r²SCAN gives Rb2CoS2 (Ibam) a TMF of 407 K and a paramagnetic Curie–Weiss temperature of -392 K.

r²SCAN gives CuMnInTe3 (#8) a TMF of 114 K and a paramagnetic Curie–Weiss temperature of -141 K.